HSEsol run on LaCdAlS₄ (space group I4̄, tetragonal) finished: unit-cell volume (14 atoms) = 314.4 Å³
r2SCAN meta-GGA run on LiTl (space group Pm-3m) finished: unit-cell volume (Z = 1) = 40.92 Å³
GGA-PBEsol run on CuLaPd (space group P6̄2m, hexagonal) finished: unit-cell volume = 180.6 Å³, number of formula units Z = 3
r2SCAN meta-GGA run on BaAlGeF (space group P4/nmm, tetragonal) finished: unit-cell volume (8 atoms) = 176.8 Å³
r2SCAN meta-GGA run on ZnGe₂ (space group Fm3̄m, cubic) finished: unit-cell volume (Z = 4) = 229.7 Å³
GGA-PBEsol run on hexagonal lanthanum chloride (space group P6₃/m, hexagonal) finished: unit-cell volume (Z = 2) = 206.0 Å³
r2SCAN meta-GGA run on FeB₂O₄ (space group Pbcn, orthorhombic) finished: unit-cell volume (28 atoms) = 282.8 Å³
PET-OMat-S (machine-learned potential) run on Ti₃W₃CN₅ (space group P3m1, trigonal) finished: unit-cell volume = 120.5 Å³, number of atoms in the cell = 12